| formula | symmetry | system | theory | result |
|---|---|---|---|---|
| MgCd2HgS4 | I-42m | +0.5% biaxial strain in the (001) plane | mBEEF | E_strain 0.130 meV atom⁻¹; half-trace of the in-plane stress tensor (compression negative) 0.268 GPa |
| stannite Cu2Se4SnZn | - | [110], [001] shear strain component = +6.75% | DFT-r2SCAN | E_strain 12.10 meV atom⁻¹; shearing stress 2.476 GPa |
| linzhiite (FeSi2) | - | ε_[001] = +2%, uniaxial | PET-OMat-S (machine-learned potential) | E_strain 6.493 meV atom⁻¹; σ_uniaxial (tensile > 0) 8.194 GPa |
| Co6Ge4Pt | P3m1, #156 | under biaxial strain of -1.5% in the (0001) plane | PET-OMat-S (machine-learned potential) | E_strain 4.610 meV atom⁻¹; half-trace of the in-plane stress tensor (compression negative) -3.790 GPa |
| BFe2 | I4/mcm, #140 | under biaxial strain of -2.4% in the (001) plane | DFT-PBEsol | E_strain 18.83 meV atom⁻¹; half-trace of the in-plane stress tensor (compression negative) -14.96 GPa |
| cubic perovskite CaH3Rb | - | under biaxial strain of +0.8% in the (001) plane | PET-OMat-S (machine-learned potential) | E_strain 0.423 meV atom⁻¹; half-trace of the in-plane stress tensor (compression negative) 0.445 GPa |
| ordered Mo1.5W1.5Si | R32, #155 | under biaxial strain of -1% in the (0001) plane | DFT-PBEsol | E_strain 4.278 meV atom⁻¹; half-trace of the in-plane stress tensor (compression negative) -4.808 GPa |
| ordered Ta0.5Nb0.5As | Imm2, #44 | under biaxial strain of +1.2% in the (001) plane | PET-OMat-S (machine-learned potential) | E_strain 4.838 meV atom⁻¹; half-trace of the in-plane stress tensor (compression negative) 3.607 GPa |
| Cs2Mg2S4Sr | C2/m, #12 | under biaxial strain of -0.8% in the (001) plane | DFT-PBEsol | E_strain 0.738 meV atom⁻¹; half-trace of the in-plane stress tensor (compression negative) -0.519 GPa |
| Hf2Ti2In | Pmmm | -2% biaxial strain in the (001) plane | PET-OMAD-S (machine-learned potential) | E_strain 6.648 meV atom⁻¹; half-trace of the in-plane stress tensor (compression negative) -2.668 GPa |
| As2Cd | I4122, #98 | +2% equibiaxial strain in (110), other strain components zero | SevenNet-l3i5+D3(BJ) (machine-learned potential) | E_strain 5.850 meV atom⁻¹; half-trace of the in-plane stress tensor (compression negative) 1.764 GPa |
| AgGeInSe4 | I-4, #82 | ε_[001] = +0.5%, uniaxial | DFT-PBEsol | E_strain 0.060 meV atom⁻¹; σ_uniaxial (tensile > 0) 0.152 GPa |